| Compound | Symmetry | System | Theory | Remark | Result |
|---|---|---|---|---|---|
| Ba2ZrTiS6 | P21/c | - | DD-r2SCANH with spin-orbit coupling | - | calculated electronic band gap 1.46 eV |
| calcium lanthanum germanide CaLaGe3 | Cmcm, no. 63 | - | a learned potential, on a structure that the potential relaxed and DFT didn't | - | MLIP-relaxed volume (no DFT relaxation) 23.90 Å3/atom; MLIP formation energy (MLIP-relaxed structure, no DFT relaxation) -0.667 eV per atom; energy relative to competing phases from a machine-learning potential, on a geometry optimized with the potential but not with DFT 57 meV per atom |
| Sr2EuRuO6 | P21/c | - | DFT (r2SCAN) | - | distance to the convex hull 0.0 meV per atom; crystal binding energy relative to isolated atoms 5.44 eV per atom; crystal density 6.22 g cm⁻³ |
| titanium tin carbide MAX phase | - | - | DFT (r2SCAN) | - | Re(ε) at 633 nm 6.0; optical dielectric constant (imaginary part, 633 nm) 18 |
| indium aluminum gallium phosphide In3AlGaP5 | C222_1, no. 20 | - | DFT (PBEsol) | doubtful: it relaxed to a cell whose proportions differ from the given one's by over 8% | volume per atom 23.2 Å3/atom |
| rhodium tantalum oxide RhTaO4 | I4_1md, no. 109 | - | r2SCAN+SOC | The undoped crystal's own electrons and holes change the coefficient by 10 μV/K or more up to 10¹⁸ per cm³ at 900 K, and the second set's often at heavier doping and lower temperature too. Those values hang on the gap, and on giving electrons and holes the same relaxation time. r2SCAN usually makes a gap too narrow. HSE06 gives these bands a gap of 2.72 eV | a-axis Seebeck coefficient α_a (undoped, T = 600 K) 281 uV/K; a-axis Seebeck coefficient α_a (undoped, T = 900 K) 196 uV/K; c-axis Seebeck coefficient α_c (undoped, T = 600 K) 70 uV/K; c-axis Seebeck coefficient α_c (undoped, T = 900 K) 62 uV/K |
| lithium beryllium phosphide LiBeP | P6_3mc, no. 186 | (11-20) slab | r2SCAN+rVV10 | - | surface formation energy 1.11 J m-2 |
| La2HfO5 | C2/c | - | DFT (r2SCAN) | without LO-TO splitting | highest optical phonon frequency at Γ 728 cm^-1 |
| barium tantalum nitride BaTa2N4 | Cc, no. 9 | - | DFT (r2SCAN) | - | longitudinal piezoelectric e constant maximised over direction 0.99 C/m2; largest longitudinal piezoelectric modulus d 46.4 pC/N; max. shear d coefficient 110 pC/N; magnitude of the piezoelectric charge constant under hydrostatic pressure 37.7 pC/N; max. longitudinal piezo voltage constant g 310 mV m/N; maximum k_t² 14.4 % |
| C3H9N3O3 | P-1, no. 2 | - | hybrid DFT (HSE06) | - | calculated electronic band gap 5.63 eV |
| Ia-3 Sc2O3(100) on I4/mmm CaO2(001) | - | - | r2SCAN+rVV10 with HSE06 band edges | - | valence band offset (Sc2O3 relative to CaO2) 0.08 eV |
| scandium zinc telluride Sc6ZnTe2 | P-62m, no. 189 | - | r2SCAN+SOC | - | calculated electronic band gap 0.00 eV |